DFT results

intermetallic NbCu2 (I4/mmm) was studied in PBEsol, where its volume of the unit cell (6 atoms) equals 80.62 Å³. Within r²SCAN, the potassium aluminum niobium oxide KAl2NbO6 (C2/m) is found to have a cell volume of 466.9 Å³ and a number of atoms in the cell of 40. Within PET-MAD-S 1.6 (machine-learned potential), In5BN6 (P31m) is found to have a conventional cell volume of 160.7 Å³, a number of formula units Z of 1 and a volume per atom of 13.39 Å³. Within r2SCAN+rVV10, CuCl2·2H2O (Pmna) is found to have a conventional cell volume of 213.7 Å³, a number of formula units Z of 2 and a volume per atom of 11.87 Å³. intermetallic MgTiZn6 (P4/mmm) was studied in PET-OMat-S (machine-learned potential), where its unit cell volume equals 125.8 Å³ and its number of atoms in the cell equals 8. Within PBE, VMnB (Cmcm) is found to have a volume of the conventional unit cell of 116.8 Å³, a number of atoms in the cell of 12 and a volume per atom of 9.730 Å³. Within MACE-MPA-0 (machine-learned potential), the barium manganese chromium oxide Ba2MnCrO6 (P4/mmm) (remark: not the ground state) is found to have a cell volume (10 atoms) of 130.7 Å³. intermetallic NaAuZn2Sn (I4mm) was studied in HISS, where its unit cell volume equals 208.3 Å³ and its number of formula units Z equals 2. Within SOGGA11, Sc4BiTe3 (Cmmm) is found to have a conventional cell volume (Z = 2) of 417.7 Å³. Cd2TiF6 (R-3) was studied in r2SCAN+U, where its volume of the conventional unit cell (hexagonal axes, 27 atoms) equals 521.6 Å³. the copper vanadium tungsten oxide Cu3V4WO16 (P-1) was studied in r2SCANh, where its cell volume equals 488.6 Å³ and its number of atoms in the cell equals 48. intermetallic Ti4InSn (P-6m2) was studied in LAK, where its volume of the conventional unit cell (Z = 1) equals 114.1 Å³. BaMn2PAs (I4mm) was studied in r²SCAN (remark: doubtful), where its volume of the conventional unit cell (Z = 2) equals 198.0 Å³. Within PBEsol, Fe2Si (P63/mmc) is found to have a volume of the unit cell of 65.84 Å³ and a number of formula units Z of 2. B2NAs (P-6m2) was studied in GFN1-xTB (tight binding) (remark: doubtful: it relaxed to a cell whose proportions differ from the given one's by over 8%), where its unit cell volume equals 55.02 Å³ and its number of atoms in the cell equals 4. Within r²SCAN, Cu3MgCdIn3Si4S16 (P-4) is found to have a volume of the unit cell (Z = 1) of 625.0 Å³. Within r²SCAN, the barium zirconium technetium antimonide BaZr4Tc3Sb (Cmmm) is found to have a unit cell volume of 879.8 Å³, a number of formula units Z of 4 and a volume per atom of 24.44 Å³. Within SCAN, the cesium potassium selenide CsKSe (P4/nmm) is found to have a unit cell volume of 238.6 Å³ and a number of formula units Z of 2. intermetallic RuCuAl2 (Fm-3m) was studied in r²SCAN, where its unit cell volume equals 209.1 Å³, its number of atoms in the cell equals 16 and its volume per atom equals 13.07 Å³. NbMoO5Cl (Pm) was studied in optB86b-vdW, where its cell volume (8 atoms) equals 127.4 Å³ and its volume per atom equals 15.93 Å³. Within r²SCAN, intermetallic CoPt4Cu3 (I4/mmm) is found to have a cell volume V of 216.2 Å³, a number of formula units Z of 2 and a volume per atom of 13.51 Å³. CsLiSiAs2 (Cmme) was studied in r2SCAN+rVV10, where its unit cell volume equals 565.6 Å³, its number of formula units Z equals 4 and its volume per atom equals 28.28 Å³. Ca2SeI2 (R-3m) was studied in r2SCAN+rVV10, where its unit cell volume (hexagonal axes, Z = 3) equals 506.4 Å³. Within r²SCAN, Ca3LuNP2 (Immm) is found to have a unit cell volume (Z = 2) of 303.6 Å³ and a volume per atom of 21.69 Å³.